Computed values

[the Boltzmann equation for a metal (r2SCAN, scaled by Ziman's formula, with PBEsol's spin-orbit correction)] Sc3TaN4 [P63/mmc], spin-orbit: if heavy: phonon-limited resistivity at 77 K by Ziman's formula = 0.99 μΩ cm